Calculated properties

Ba<sub>4</sub>As<sub>2</sub>Te (I-42d) by the study of doping limits (r2SCAN+rVV10, against HSE06's band edges) → p-type doping limit above the VBM 0.21 eV
RbTlBiBr<sub>6</sub> (P312) by r2SCAN+rVV10 → net spin moment 0.00 μ_B/atom